Calculated properties

Crystal	Symmetry	Functional	States at the Fermi level [per eV per atom]
Ca2VIr3	P63/mmc	r2SCAN	0.61